Computed values

Q: What does HSE06 + SOC give for hole transport in Ba3RhC3N3 [P6_3/m]?
A: The Seebeck coefficient (1e+18 cm⁻³ doping, 600 K) is 731 μV K⁻¹, the Seebeck coefficient (1e+19 cm⁻³ doping, 600 K) is 534 μV K⁻¹, the Seebeck coefficient (1e+20 cm⁻³ doping, 600 K) is 335 μV K⁻¹ and the Seebeck coefficient (1e+21 cm⁻³ doping, 600 K) is 133 μV K⁻¹.